DFT (r2SCAN) gives monoclinic ZnAl₂Se₂S₂ (C2) (remark: signs depend on the cell's orientation) an electronic contribution to the Pockels coefficient r43 of 1.58 pm/V, an electronic contribution to the Pockels coefficient r32 of 1.55 pm/V, an electronic contribution to the Pockels coefficient r61 of -1.42 pm/V, an electronic contribution to the Pockels coefficient r12 of -1.43 pm/V, an electronic contribution to the Pockels coefficient r22 of -0.27 pm/V and an electronic contribution to the Pockels coefficient r41 of -0.13 pm/V.

DFT (r2SCAN) gives Ba3Ga3NbSi2O14 (P321) (remark: signs depend on the cell's orientation) an electronic contribution to the Pockels coefficient r11 of 0.47 pm/V and an electronic contribution to the Pockels coefficient r41 of 0.00 pm/V.